{"formula": "monoclinic InNb3O9", "sg": "P21", "xc": "DFT-r2SCAN", "average volume per atom [Å³/atom]": 12.1}